DFT results

| compound | space group | case | theory | remark | surface formation energy [J/m2] |
|---|---|---|---|---|---|
| Cd2SnSiAs4 | I-4 | (100) surface, 6.0 Å film | GGA-PBEsol | - | 0.57 |
| (100)-oriented Ho$_2$Pd$_2$In surface | P4/mbm, no. 127 | outermost layer a half layer of In, subsurface Pd | r²SCAN | - | 1.35 |
| (11$\bar{2}$0)-oriented Nd$_3$CuSnS$_7$ surface | P6$_3$, no. 173 | outermost layer a half layer of Cu$_2$Sn$_2$S$_2$, subsurface 2 S | r²SCAN | - | 0.89 |
| (010)-oriented Ca$_2$Ir$_5$B$_4$ surface | Fmmm, no. 69 | outermost layer a half layer of Ca$_2$Ir, subsurface 2 B | r²SCAN | - | 1.77 |
| (011)-oriented C$_{10}$H$_{18}$O$_4$Sn$_2$ surface | P$\bar{1}$, no. 2 | outermost layer 2 H, subsurface H (out of H$_2$C$_2$O), C (out of H$_2$C$_2$), C (out of H$_2$C), a half layer of H, SnH$_2$, a half layer of H, H, 2 H (out of H$_2$C), H$_2$C (out of H$_2$C$_2$), HC$_2$O (out of H$_2$C$_2$O), H and HO | r2SCAN+rVV10 | - | 0.24 |
| (101)-oriented Sc$_3$Ru$_2$Al surface | P4/mmm, no. 123 | t$_{film}$ = 6.1 Å | PET-MAD-S 1.6 (machine-learned potential) | - | 2.11 |
| (001)-oriented Sc$_2$Co$_3$Si$_5$ surface | C2/c, no. 15 | - | r²SCAN | - | 1.57 |
| (100)-oriented Mn$_2$CoAl$_2$B$_2$ surface | Cmmm, no. 65 | t$_{film}$ = 7.1 Å | r2SCAN+rVV10 | doubtful: it includes the strain energy of another functional's geometry | 2.96 |
| GaAsS3 | Cmc21 | (0 1 0) facet | r2SCAN+rVV10 | - | 0.14 |
| (101)-oriented AgZn$_2$InS$_4$ surface | I$\bar{4}$2m, no. 121 | - | r²SCAN | - | 0.52 |
| (110)-oriented LiCaCoH$_6$ surface | F$\bar{4}$3m, no. 216 | t$_{film}$ = 7.1 Å | GGA-PBEsol | - | 0.64 |
| (10$\bar{1}$)-oriented TiTa$_5$C$_6$ surface | C2/m, no. 12 | - | r²SCAN | - | 1.78 |
| NiPo | P63/mmc | (10-10) surface, 3.6 Å film | DFT-LDA | - | 0.84 |
| (01$\bar{1}$1)-oriented Hf$_2$(CN$_2$)N$_2$ surface | P$\bar{3}$m1, no. 164 | - | r²SCAN | - | 1.04 |
| (101)-oriented MoSi2-type Au$_2$Al surface | - | t$_{film}$ = 15.6 Å | vdW-DF | doubtful: it includes the strain energy of another functional's geometry | 0.99 |
| (111)-oriented CaRu$_2$B$_2$ surface | Fddd, no. 70 | - | r²SCAN | - | 1.50 |
| SrTa4O11 | P6322 | (10-12) surface, ending in O over Ta2O, O and 5 O | r²SCAN | - | 1.23 |
| (104)-oriented Zn$_3$Al$_5$ surface | P4/mmm, no. 123 | outermost layer Zn$_3$Al$_5$, subsurface Zn$_3$Al$_5$ | r²SCAN | - | 0.78 |
| (001)-oriented BaSrAuGe$_2$Si surface | Fmmm, no. 69 | outermost layer a half layer of Ba, subsurface 2 Ge | r²SCAN | - | 0.92 |
| (11$\bar{2}$0)-oriented BaCaZn$_2$Sn$_2$ surface | P$\bar{3}$m1, no. 164 | t$_{film}$ = 7.0 Å | PET-MAD-S 1.6 (machine-learned potential) | - | 0.84 |
| (321)-oriented KAg$_9$Zn$_2$ surface | I4$_1$/amd, no. 141 | - | r²SCAN | - | 0.80 |
| (110)-oriented AuAgIn surface | I4mm, no. 107 | t$_{film}$ = 11.2 Å | HISS | doubtful: it includes the strain energy of another functional's geometry | 0.58 |
| Sr2Ag2Ga | C2/c | (100) surface, 15.0 Å film | GGA-PBEsol | - | 0.62 |
| chalcopyrite CuAlS2 | I-42d | (102) surface | r²SCAN | - | 0.71 |